At the PBEsol level, NbV3O10 in Pm (remark: doubtful: it relaxed to a cell whose proportions differ from the given one's by over 8%) shows a volume of the conventional unit cell of 204.7 Å³, a number of atoms in the cell of 14 and a volume per atom of 14.62 Å³.
At the MACE-MPA-0 (machine-learned potential) level, Sr2Sb2O2S3 in C2/m shows a volume of the unit cell (Z = 2) of 406.1 Å³.
At the WC level, rock salt ZnTe in Fm-3m shows a conventional cell volume of 180.1 Å³ and a number of atoms in the cell of 8.
According to r²SCAN+rVV10, Mn3FeCo4 in P4/mmm has a unit-cell volume (8 atoms) of 90.88 Å³.
At the PET-MAD-S 1.6 (machine-learned potential) level, YAg2GaH8 in I-4 shows a unit cell volume (Z = 2) of 253.1 Å³.
At the PBEsol level, MgCd2Be2Te5 in I-4m2 shows a conventional cell volume of 575.0 Å³ and a number of atoms in the cell of 20.
According to HSE06, WNi3In2 in P4/mmm has a cell volume V of 85.98 Å³ and a number of atoms in the cell of 6.
According to r²SCAN+rVV10, Mg2Ti(CN2)N2 in R-3m has a cell volume (hexagonal axes) of 242.6 Å³ and a number of formula units Z of 3.